{"compound": "CuHg2BS4", "space_group": "I-4", "system": "temperature: 300, mass of: B, mass: 114.8", "method": "Boltzmann equation in the hybrid HSE06, with B's mass set to 114.8", "direction-averaged lattice thermal conductivity κ_lat at 300 K from the HSE06 phonon BTE with one element's atomic mass altered [W/m·K]": 1.19, "largest principal value of the HSE06 BTE lattice thermal conductivity tensor at 300 K after mass substitution on one element [W/m·K]": 1.27, "phonon thermal conductivity κ_ph in the lowest-κ direction at 300 K, from the Boltzmann equation with the HSE06 hybrid functional and a modified mass for one element [W/m·K]": 1.02, "lattice thermal conductivity anisotropy ratio κ_max/κ_min at 300 K (BTE, HSE06, one element's mass changed)": 1.25, "average isotopically pure lattice thermal conductivity at 300 K (BTE, HSE06, atomic mass of one element changed) [W/m·K]": 1.19, "mean frequency-normalised phonon broadening at 300 K from HSE06 Boltzmann transport with one element's atomic mass artificially changed [%]": 3.68}